## AgSeO2F [P2_1/m, #11]
r2SCAN meta-GGA results
mean distance from the Ag site to its 7 nearest neighbours: 2.649 Å